Computed values

Q: What does MACE-MPA-0 (machine-learned potential) give for Sc2TiSiO7 (space group Cm)?
A: The volume of the conventional unit cell (Z = 2) is 278.4 Å³.

Task: estimate the PET-OMat-S (machine-learned potential) result for hexagonal CdTe (space group P63mc).
Answer: volume of the unit cell 145.5 Å³ and number of formula units Z 2

Task: estimate the MACE-MPA-0 (machine-learned potential) result for RuMn3Sc2Si4 (space group C222).
Answer: volume of the unit cell (Z = 2) 301.5 Å³ and volume per atom 15.07 Å³

Q: What does GGA-PBEsol give for AlCr3B4 (space group Pmmm)?
A: The volume of the conventional unit cell is 68.10 Å³, the number of formula units Z is 1 and the volume per atom is 8.512 Å³.

Q: What does r²SCAN give for Ti3Sc (space group Pmmn)?
A: The unit cell volume (Z = 2) is 151.8 Å³.

Task: estimate the HSE06 result for LaPtNbO6 (space group P-1).
Answer: unit cell volume (Z = 8) 907.2 Å³

Task: estimate the r2SCAN+rVV10 result for CdCa3O4 (space group P4/mmm).
Answer: unit-cell volume 107.4 Å³ and number of formula units Z 1

Q: What does GGA-PBEsol give for Ga3In2P4Sb (space group R3m)?
A: The unit cell volume (hexagonal axes) is 715.9 Å³ and the number of atoms in the cell is 30.

Q: What does PET-OMat-S (machine-learned potential) give for CdSn3Te4 (space group P4/mmm)?
A: The conventional cell volume (Z = 1) is 254.9 Å³ and the volume per atom is 31.86 Å³.

Task: estimate the LDA result for matlockite (PbFCl) (space group P4/nmm).
Answer: conventional cell volume (Z = 2) 113.5 Å³

Task: estimate the BEEF-vdW result for monoclinic LaPO4.
Answer: unit cell volume 318.5 Å³ and number of formula units Z 4

Q: What does SevenNet-0 (machine-learned potential) give for Fe3Ru3Ti2HfGe3 (space group Imm2)?
A: The cell volume V (24 atoms) is 328.2 Å³ and the volume per atom is 13.68 Å³.